r2SCAN gives Rh<sub>2</sub>MnMo in I4/mmm, #139 a theoretical energy band gap of 0.00 eV.